DFT results

vacancy-ordered double perovskite rubidium hexachlorostannate, +1% strain applied along the [001] axis | DFT-r2SCAN | static k value 6.5
Sr2AuBi (space group Fm-3m) | r²SCAN and r²SCAN+rVV10 | static k value 32.5
ZnFeSn2O6 (space group P1) | r²SCAN+U and HSE06 | static k value 12.7
LaRhTe (space group F-43m) | r²SCAN and r²SCAN+rVV10 | static k value 22.1
MgCd3Se2S2 (space group Cmm2) | DFT-PBEsol (remark: doubtful) | static k value 9.4
ThNCl (thorium nitride chloride) (space group P4/nmm) | DFT-r2SCAN | static k value 22.6
MgSeO3 (magnesium selenite) (space group Pnma) | DFT-r2SCAN | static k value 9.3
Tl2TeS4 (space group I4/m) | DFT-r2SCAN | static k value 26.7
NaGaSSe (space group I2_12_12_1) | DFT-PBEsol | static k value 9.1
pyrite-type ruthenium diselenide | DFT-r2SCAN | static k value 20.8
K2LiBO3 (space group C2) | DFT-r2SCAN | static k value 8.7
BaSrZn2O2Te2 (space group P3m1) | DFT-r2SCAN | static k value 11.2